| Formula | Space group | Method | Remark | Result |
|---|---|---|---|---|
| Cd3S2Te | No. 156 | Stillinger-Weber (force field) | - | unit cell volume 165.5 Å³; number of formula units Z 1 |
| Ti3Si | No. 86 | DFT-r2SCAN | - | volume of the unit cell 523.8 Å³; number of atoms in the cell 32 |
| SrLiP | No. 194 | DFT-r2SCAN | - | cell volume V 133.3 Å³; number of atoms in the cell 6; volume per atom 22.22 Å³ |
| Y4SeS7 | No. 1 | SevenNet-0+D3(BJ) (machine-learned potential) | - | cell volume V (12 atoms) 276.2 Å³ |
| GaIn3As4 | No. 156 | DFT-r2SCAN | - | volume of the unit cell (8 atoms) 216.7 Å³ |
| VNbB6 | No. 8 | SOGGA | - | unit cell volume (16 atoms) 132.0 Å³; volume per atom 8.248 Å³ |
| α-MnSO4 | - | PBE+U | - | cell volume V 303.8 Å³; number of formula units Z 4 |
| In9Cu2Ca3 | No. 71 | DFT-r2SCAN | - | cell volume V (Z = 2) 670.3 Å³ |
| Co2NiSi6 | P-3m1 | MACE-MPA-0 (machine-learned potential) | - | unit cell volume (Z = 1) 117.7 Å³ |
| SnSSe | No. 49 | PBEsol+D3(BJ) | - | unit cell volume 328.9 Å³; number of formula units Z 4 |
| VMgI4 | No. 166 | PET-OMat-S+D3(BJ) (machine-learned potential) | - | conventional cell volume (hexagonal axes) 579.2 Å³; number of formula units Z 3 |
| W2CdCaO8 | No. 82 | DFT-r2SCAN | - | unit cell volume 305.3 Å³; number of formula units Z 2 |
| Be2SrK2F8 | No. 166 | DFT-r2SCAN | - | volume of the conventional unit cell (hexagonal axes, Z = 3) 509.7 Å³ |
| CrAg3O3 | No. 136 | PBE+U | - | conventional cell volume (Z = 4) 402.4 Å³ |
| α-W2ZrO8 | - | r²SCAN+rVV10 | - | unit cell volume 774.8 Å³; number of formula units Z 4 |
| Sc2Ba3P4 | No. 142 | DFT-r2SCAN | - | unit cell volume 4451 Å³; number of formula units Z 16 |
| Al3Tc3Zr2Sc4 | No. 164 | DFT-r2SCAN | - | unit cell volume 217.8 Å³; number of formula units Z 1 |
| Rb2AsF5 | I4mm | DFT-PBEsol | - | cell volume V (Z = 2) 308.2 Å³ |
| Al5GaSb6 | No. 21 | DFT-PBEsol | - | unit-cell volume 697.9 Å³; number of atoms in the cell 24 |
| Mo2ZrO5 | No. 15 | DFT-r2SCAN | - | cell volume (Z = 4) 368.6 Å³ |
| paraelectric LiNbO3 | R-3c | DFT-PBE | - | volume of the conventional unit cell (hexagonal axes) 328.5 Å³; number of atoms in the cell 30 |
| Cu4SrBa | No. 71 | DFT-r2SCAN | - | unit-cell volume (12 atoms) 279.0 Å³ |
| CoNi3Ga4Ge4 | I-42m | PET-OMat-S (machine-learned potential) | - | unit cell volume (24 atoms) 356.2 Å³ |
| Pt4Ir | No. 71 | SevenNet-l3i5 (machine-learned potential) | - | volume of the unit cell (10 atoms) 154.6 Å³; volume per atom 15.46 Å³ |
| CF5NS2 | No. 2 | HSE06+D3 | doubtful: two programs disagree under rev-vdW-DF2 | cell volume V (18 atoms) 279.6 Å³; volume per atom 15.53 Å³ |
| ZrLi2Br4Cl2 | No. 70 | DFT-r2SCAN | - | unit cell volume (Z = 8) 1923 Å³ |
| CaKAs | No. 187 | DFT-r2SCAN | - | cell volume (Z = 1) 109.6 Å³; volume per atom 36.52 Å³ |
| MgC2S2O6F6 | No. 148 | r²SCAN+rVV10 | - | conventional cell volume (hexagonal axes) 643.6 Å³; number of formula units Z 3 |
| DySnF7 | P21 | DFT-r2SCAN | - | volume of the unit cell (18 atoms) 266.8 Å³ |
| Li2WO4 | Fd-3m | DFT-PBE | - | unit cell volume 625.5 Å³; number of formula units Z 8 |
| SnCaSr5GeO2 | No. 38 | DFT-r2SCAN | - | cell volume V (20 atoms) 513.8 Å³ |
| Ir2TaScLa | No. 119 | DFT-r2SCAN | - | unit cell volume 214.5 Å³; number of atoms in the cell 10; volume per atom 21.45 Å³ |